DFT results

- NaTlIn2Cl4 (space group P2/m): r2SCAN unit cell volume (8 atoms) 242.2 Å³
- MoZn4In7Sn4P16 (space group P-4): r2SCAN volume of the conventional unit cell 764.2 Å³, number of atoms in the cell 32
- TiCuB (space group Cmcm): PBEsol unit-cell volume (12 atoms) 127.7 Å³, volume per atom 10.64 Å³
- CsLa2I5 (space group I4/mcm): r2SCAN+rVV10 unit cell volume 1261 Å³, number of formula units Z 4
- AcZnAsO (space group P4/nmm): r2SCAN unit-cell volume (Z = 2) 163.2 Å³
- AgNbS3 (space group R3c): PBEsol unit-cell volume (hexagonal axes, Z = 6) 588.8 Å³
- PbI2 (lead(II) iodide) (space group Pn-3m): r2SCAN+rVV10 cell volume V 347.2 Å³, number of formula units Z 2, volume per atom 57.87 Å³
- CuIn3Sb2Te2 (space group P-4m2): HISS conventional cell volume 258.3 Å³, number of atoms in the cell 8